Computed values

According to r2SCAN+rVV10, Cs$_2$Ac$_2$NpSe$_6$ in C2/m, #12 has an energy above hull (E$_{hull}$) of 45 meV atom⁻¹, an E$_{coh}$ of 4.70 eV/atom, a theoretical density of 5.50 g/cm^3 and an E$_{form}$ (SOC) of -1.937 eV/atom.
According to r2SCAN+U, Ca$_2$CoPoO$_6$ in P2$_1$/c, #14 has an antiferromagnetic ordering temperature of 25 K, a mean-field critical temperature of 38 K, a Curie–Weiss θ of -32 K, a magnon bandwidth W of 9.5 meV and a maximum spin wave speed c$_{max}$ of 4.9 km/s.
According to r2SCAN+rVV10, C$_{16}$H$_{21}$NO$_2$ in P2$_1$, #4 has a N 2p PDOS per atom integrated over occupied states of 3.6 and a DOS-weighted average of E − E$_{VBM}$ over occupied N 2p states of -3.96 eV.
At the DFT (r2SCAN) level, TiIrGe in Pnma shows a Bader partial charge averaged over Ti sites of 1.49 e, a Bader partial charge averaged over Ir sites of -1.33 e and a Bader partial charge averaged over Ge sites of -0.16 e.
According to hybrid DFT (HSE06), double perovskite Sr$_2$GdRuO$_6$ (remark: without scattering by spins) has an a-axis lattice thermal conductivity at 300 K (BTE, HSE06) of 2.61 W/(m K), a lattice contribution to the thermal conductivity along b at 300 K (Boltzmann transport, HSE06 hybrid functional) of 2.69 W/(m K), a c-axis lattice thermal conductivity at 300 K from the Boltzmann transport equation with HSE06 of 2.58 W/(m K), an average isotopically pure lattice thermal conductivity at 300 K (BTE, HSE06) of 2.72 W/(m K) and a lattice thermal conductivity along the most conductive direction at 300 K from the Boltzmann transport equation with HSE06 of 2.98 W/(m K).
According to DFT (r2SCAN), SmMg2H7 in #92 (remark: signs depend on the cell's orientation) has an e14 coefficient of -0.03 C/m².
At the r2SCAN+U shifted to the HSE06 gap level, NiW$_3$(PO$_4$)$_6$ in P1, #1 shows a 589 nm refractive index along an indicatrix axis inclined at 60° to b of 1.95, a n at 589 nm along the indicatrix axis 45° from the crystallographic c axis of 1.98 and a refractive index at 589 nm in a direction 34° from the a axis of 2.05.
At the r2SCAN+U level, V$_2$O$_3$F$_3$ in P1, #1 shows a single-crystal elastic constant C45 of -9.7 GPa, a single-crystal elastic constant C46 of -5.0 GPa and a single-crystal elastic constant C56 of 9.9 GPa.
At the DFT (r2SCAN) level, the (112) surface of LiSr2Ga7 in P-4m2 shows a surface energy per unit area of 0.78 J m-2.
At the DFT (r2SCAN) level, Hf4Ir2Cu3 in P-3m1 shows a Hf 5d PDOS per atom integrated over occupied states of 3.1, a DOS-weighted average of E − E$_F$ over occupied Hf 5d states of -2.89 eV, an Ir 5d PDOS per atom integrated over occupied states of 8.0, a DOS-weighted average of E − E$_F$ over occupied Ir 5d states of -3.62 eV, a Cu 3d PDOS per atom integrated over occupied states of 9.7 and a DOS-weighted average of E − E$_F$ over occupied Cu 3d states of -3.28 eV.
According to r2SCAN+D4, K2NiF4-type Ca$_2$SiO$_4$ in I4/mmm, #139 (biaxially strained by +2% in the (100) plane, cell otherwise fixed) has a static k value of 17.1.
According to DFT (r2SCAN), Cd2ZnS3 in Imm2 (remark: signs depend on the cell's orientation) has a SHG coefficient d$_{32}$ of -14.8 pm/V, a SHG coefficient d$_{31}$ of 13.0 pm/V and a SHG coefficient d$_{33}$ of -0.61 pm/V.